{"compound": "SrZnSn(PO₄)₂", "space_group": "P1̄", "method": "r²SCAN", "bulk modulus B [GPa]": 37.8}
{"compound": "Cu₃WO₆", "space_group": "Pa3̄", "method": "r²SCAN", "electron effective mass [m₀]": 8.60}
{"compound": "CaPbIn₂O₆", "space_group": "R3", "method": "r²SCAN", "mean Ca Bader volume [Å^3]": 11.8, "mean Pb Bader volume [Å^3]": 14.4, "mean In Bader volume [Å^3]": 12.2, "mean O Bader volume [Å^3]": 14.1}
{"compound": "Ti₂Fe₃Ir", "space_group": "P6₃/mmc", "method": "r²SCAN", "lightness in the CIE L*a*b* color space": 80, "a* value": 3, "CIELAB b*": 4, "chroma (C*_ab)": 5}